- (201)-oriented palladium monosilicide surface (space group P2_13): r2SCAN surface energy σ 0.63 J m⁻²
- (10-1)-oriented Ag2Ge2Sb2Se5S surface (space group P2_1): r2SCAN (remark: perhaps lowered by a distortion) surface energy σ 0.23 J m⁻²
- LiZn5Sn5VN12 (space group Pc), (001) surface: r2SCAN surface energy σ 1.63 J m⁻²
- Ta5SeS2 (space group P4/nmm), (001) surface: r2SCAN+D4 surface energy σ 0.19 J m⁻²
- SrCo(AsO4)(OH) (space group P2_12_12_1), (001)-oriented surface, terminated by CoH over 3 O: r2SCAN+U surface energy σ 0.88 J m⁻²
- (101)-oriented Ga2SiTe surface (space group I-42d): r2SCAN+rVV10 surface energy σ 0.84 J m⁻²
- Be2(BO3)F (space group R-3c), (0001) surface, ending in half a plane of F over Be: r2SCAN surface energy σ 0.70 J m⁻²
- (100)-oriented SrZn2Sn2 surface (space group P2_1/m), terminated by Zn over SrZnSn: r2SCAN surface energy σ 0.63 J m⁻²
- Rh2CoSn (space group I4/mmm), (112) surface: r2SCAN surface energy σ 1.53 J m⁻²
- (100)-oriented Gd11ScAl20O48 surface (space group F222): r2SCAN surface energy σ 1.71 J m⁻²
- (101)-oriented MgPd5Te surface (space group P4/mmm), terminated by half a plane of Pd over Pd and Pd: r2SCAN surface energy σ 1.28 J m⁻²
- YCuGaSi (space group Cmcm), (061) surface: r2SCAN surface energy σ 1.37 J m⁻²
- (10-1)-oriented Hg2Cd2ZnTe5 surface (space group C2): r2SCAN+rVV10 surface energy σ 0.37 J m⁻²
- (11-20)-oriented lithium chromate surface (space group R-3), NM calculation: r2SCAN+U surface energy σ 0.44 J m⁻²
- (11-20)-oriented CdSnCl6 surface (space group R-3), 9.4 Å thin film: PBEsol surface energy σ 0.22 J m⁻²
- (111)-oriented PaTaC2 surface (space group Pnma): r2SCAN surface energy σ 2.49 J m⁻²
- (01-15)-oriented CrZr2VN4 surface (space group R-3m): r2SCAN surface energy σ 1.82 J m⁻²
- (100)-oriented Sc2Ti2O7 surface (space group Fd-3m): r2SCAN (remark: perhaps lowered by a distortion) surface energy σ 1.25 J m⁻²
- (103)-oriented NaMg4(AsO4)3 surface (space group I-42d): r2SCAN+rVV10 surface energy σ 1.28 J m⁻²
- (01-12)-oriented neodymium ferroborate surface (space group R32), terminated by half a plane of O over FeB, half a plane of O and O: r2SCAN+U surface energy σ 1.08 J m⁻²
- (10-14)-oriented ScCrN2 surface (space group R-3m), terminated by ScCrN2 over ScCrN2: r2SCAN surface energy σ 1.54 J m⁻²
- (11-1)-oriented wolframite-type indium vanadate surface: PBEsol surface energy σ 0.71 J m⁻²
- (101)-oriented Co2Rh surface (space group Pnma): PBEsol surface energy σ 2.53 J m⁻²
- Ni6Pt5 (space group P1), (021) surface: r2SCAN surface energy σ 1.80 J m⁻²